First-principles data

Q: What does r2SCAN+rVV10 give for Li2Pb2NpO6 in P-3?
A: The Np spin moment magnitude (with SOC) is 0.95 μB and the total spin magnetic moment with spin-orbit coupling is 0.95 μB per formula unit.

Task: estimate the r2SCAN + spin-orbit coupling result for positive charge carriers (holes) in dirubidium disulfide in No. 189.
Answer: Seebeck coefficient at room temperature and a carrier concentration of 1e+18 cm⁻³ 736 μV/K, Seebeck coefficient at room temperature and a carrier concentration of 1e+19 cm⁻³ 538 μV/K, Seebeck coefficient at room temperature and a carrier concentration of 1e+20 cm⁻³ 344 μV/K and Seebeck coefficient at room temperature and a carrier concentration of 1e+21 cm⁻³ 171 μV/K

Task: estimate the DFT-r2SCAN result for Au5Ti3 in No. 123.
Answer: total magnetic moment per atom 0.2 μ_B/atom

Task: estimate the DFT-HSE06 result for the (110) face of tetragonal molybdenum(IV) oxide (9.8 Å film).
Answer: D(E) averaged from about 0.2 eV below to about 0.2 eV above EF 0.107 states/eV per atom, spin polarization near EF 100 % and largest local spin magnetic moment μ_spin 1.552 μB

Task: estimate the DFT-HSE06 result for Al3Ga3P2Sb4 in No. 156 (+1.5% uniaxial strain along [11-20]) (remark: doubtful: the k-mesh, or the interpolation on it, may be too coarse).
Answer: elastic strain energy 2.144 meV/atom and σ_uniaxial (tensile > 0) 1.657 GPa

Q: What does r2SCAN+rVV10 give for ThSrP2 in No. 141?
A: The average volume per atom is 27 A^3/atom.

Q: What does r2SCAN+rVV10 with HSE06 band edges give for BaSrTi2O6(110) [perovskite (100)] covered by SrSnO3(010)?
A: The valence band offset of SrSnO3 with respect to BaSrTi2O6 is -0.47 eV and the conduction band offset of SrSnO3 with respect to BaSrTi2O6 is -0.20 eV.

Task: estimate the DFT-r2SCAN result for Fe3Ga2Si3 in P-1.
Answer: 3p orbital population per Si atom (occupied states) 2.8 and VBM-referenced center of mass of the occupied Si 3p partial DOS -4.72 eV

Q: What does DFT-r2SCAN give for Si0.86Y0.14O0.397N1.022 glass (remark: a learned potential made the glass)?
A: The zero-frequency dielectric constant is 9.197.

Q: What does r2SCAN+U give for BaNiP2O8 in No. 147 (at 600 K)?
A: The frequency at 50% cumulative lattice thermal conductivity is 73 1/cm and the frequency at 90% cumulative lattice thermal conductivity is 407 1/cm.

Q: What does DFT-r2SCAN give for CoCeH6 in No. 166?
A: The NN Co–H separation is 1.51 angstrom and the NN Ce–H separation is 2.47 angstrom.

Q: What does DFT-r2SCAN give for Ta3PbS6 in No. 193?
A: The 6s orbital population per Pb atom (occupied states) is 1.9, the mean energy of the filled lead 6s states measured from the Fermi level is -8.03 eV, the 6p orbital population per Pb atom (occupied states) is 1.4, the 5d orbital population per Ta atom (occupied states) is 3.9, the 3p orbital population per S atom (occupied states) is 4.5 and the mean energy of the filled sulfur 3p states measured from the Fermi level is -3.93 eV.

Q: What does r2SCAN+rVV10 with HSE06 band edges give for Cr(Ge) in Ag2BaGeSe4 in No. 23?
A: The unpaired-spin count for q = 0 is 2, the unpaired-spin count for q = -1 is 3 and the unpaired-spin count for q = -2 is 4.

Task: estimate the DFT-r2SCAN result for RhTi6Sb2 in No. 189.
Answer: optical absorption per unit volume of a small spherical particle in water between 400 and 700 nm 14 μm²/μm³ and optical absorption per unit volume of a small spherical particle in water between 700 and 1350 nm 4.3 μm²/μm³

Task: estimate the r2SCAN+rVV10 result for C18H10F4I2OS in No. 2.
Answer: energy above the convex hull 320 meV/atom, cohesive energy Ec 5.03 eV per atom, ρ 2.24 g/cm³ and E_form (SOC) -0.186 eV per atom

Task: estimate the PET-MAD-S 1.6 (machine-learned potential) result for Al2In3P3As2 in No. 44 (-1% biaxial strain in the (001) plane).
Answer: lowest zone-centre optic mode frequency (negative when imaginary) 47.89 1/cm